Simulation summary

crystal & functional & cell volume V [Å³] & number of formula units Z \\
\hline
B2 AgMg & DFT (LDA) & 33.95 & 1 \\